DFT results

| compound | space group | theory | result |
|---|---|---|---|
| Sc3FeRu2 | P4/mmm | r2SCAN | volume of the unit cell (Z = 1) 99.78 Å³ |
| RuAl2 | I4/mmm | HSE06 | unit cell volume 81.69 Å³; number of formula units Z 2 |